{"formula": "CsTlMgSe2", "sg": "I-4m2, no. 119", "xc": "HSEsol", "formation energy [eV/atom]": -0.8}
{"formula": "β-copper(I) chloride", "xc": "PBEsol", "formation energy [eV/atom]": -0.4, "experiment": "CuCl (F-43m): formation enthalpy = -137.2 kJ/mol"}
{"formula": "MgAuSb", "sg": "P6_3/mmc, no. 194", "xc": "PBE", "formation energy [eV/atom]": -0.2}
{"formula": "CsNaGa2Te4", "sg": "C222", "xc": "HSEsol", "formation energy [eV/atom]": -0.7}
{"formula": "NdOsSi3", "sg": "I4mm, no. 107", "xc": "r²SCAN", "formation energy [eV/atom]": -0.6}
{"formula": "SrFeO2Cl", "sg": "Pnna, no. 52", "xc": "r²SCAN", "formation energy [eV/atom]": -2.3}
{"formula": "AlN", "sg": "Fm-3m", "xc": "r2SCAN+rVV10", "formation energy [eV/atom]": -1.5, "experiment": "AlN (hexagonal, P63mc): formation enthalpy = -1.65 eV/atom (298.15 K)"}
{"formula": "Ta7Ni7B2P5", "sg": "Amm2, no. 38", "xc": "r²SCAN", "formation energy [eV/atom]": -0.7}
{"formula": "GdPt2In", "sg": "P63/mmc", "xc": "r²SCAN", "formation energy [eV/atom]": -1.0}
{"formula": "ZrCuSi", "sg": "Pnma", "xc": "r2SCAN+rVV10", "formation energy [eV/atom]": -0.7}
{"formula": "HfNi2Si2", "sg": "I4/mmm, no. 139", "xc": "PBEsol", "formation energy [eV/atom]": -0.8}
{"formula": "LiBiS2", "sg": "I4_1/amd, no. 141", "xc": "r2SCAN+rVV10", "formation energy [eV/atom]": -0.9}
{"formula": "Ti2MoPdCd", "sg": "I4mm, no. 107", "xc": "r²SCAN", "formation energy [eV/atom]": -0.3}
{"formula": "inverse spinel Co2SnO4", "sg": "Imma, no. 74", "xc": "r²SCAN", "formation energy [eV/atom]": -1.4}
{"formula": "Sr2NiSi", "sg": "P6_3/mmc, no. 194", "xc": "r²SCAN", "formation energy [eV/atom]": -0.4}
{"formula": "SrAgAs", "sg": "P-6m2, no. 187", "xc": "r²SCAN", "formation energy [eV/atom]": -0.9}
{"formula": "InOH", "sg": "Pmn2_1, no. 31", "xc": "rev-vdW-DF2", "formation energy [eV/atom]": -0.9}
{"formula": "RbMnO2", "sg": "I-42d, no. 122", "xc": "PBE", "formation energy [eV/atom]": -1.6}
{"formula": "HfZrTiN3", "sg": "I4mm, no. 107", "xc": "PET-OMat-S (machine-learned potential)", "formation energy [eV/atom]": -1.8}
{"formula": "CuNbCl6", "sg": "R3, no. 146", "xc": "r2SCAN+rVV10", "formation energy [eV/atom]": -1.3}
{"formula": "USb2", "sg": "P4/nmm", "xc": "r2SCAN+rVV10", "formation energy [eV/atom]": -0.5, "experiment": "formation enthalpy = -41.5 kcal/mol (298.15 K)"}
{"formula": "LaRh2Ga2", "sg": "P4/nmm, no. 129", "xc": "r²SCAN", "formation energy [eV/atom]": -0.9}
{"formula": "NiPd3", "sg": "R-3m, no. 166", "xc": "r²SCAN", "formation energy [eV/atom]": 0.0}
{"formula": "BeInAlTe4", "sg": "I-4, no. 82", "xc": "HSEsol", "formation energy [eV/atom]": -0.5}
{"formula": "Ruddlesden–Popper La4Co3O10", "sg": "I4/mmm, no. 139", "xc": "r²SCAN", "formation energy [eV/atom]": -2.7}
{"formula": "MgAl2Si2C4", "sg": "P-3m1", "xc": "r²SCAN", "formation energy [eV/atom]": -0.1}
{"formula": "Os2Be", "sg": "I4/mmm, no. 139", "xc": "PBEsol", "formation energy [eV/atom]": -0.1}
{"formula": "AlSCl", "sg": "Pmn2_1, no. 31", "xc": "r2SCAN+rVV10", "formation energy [eV/atom]": -1.5}
{"formula": "Ba2MgWS6", "sg": "Fm-3m", "xc": "LDA", "formation energy [eV/atom]": -1.6}
{"formula": "Ba2TaO3(BO3)", "sg": "Cc", "xc": "r²SCAN", "formation energy [eV/atom]": -3.2}
{"formula": "RuAgPt2", "sg": "P3m1", "xc": "PBE", "formation energy [eV/atom]": 0.2}
{"formula": "Y2InN3", "sg": "P-3m1, no. 164", "xc": "optB88-vdW", "formation energy [eV/atom]": -1.5}